DFT results

monoclinic Ga2CuLa8 in C2/m
functional: r²SCAN
CIELAB lightness L*: 85
a* coordinate in CIELAB color space: 0.00
b* value: 1
chroma C*: 1

monoclinic PdCeKSe3 in P2_1/m
functional: r2SCAN+rVV10
CIELAB lightness L*: 58
a* coordinate in CIELAB color space: 0.00
b* value: 3
chroma C*: 3